First-principles data

Within DFT-r2SCAN, Ta4NiGe (space group I422) is found to have an elastic tensor component C<sub>11</sub> of 369 GPa, an elastic tensor component C<sub>12</sub> of 170 GPa, an elastic tensor component C<sub>13</sub> of 137 GPa, an elastic tensor component C<sub>33</sub> of 413 GPa, an elastic tensor component C<sub>44</sub> of 125 GPa and an elastic tensor component C<sub>66</sub> of 135 GPa.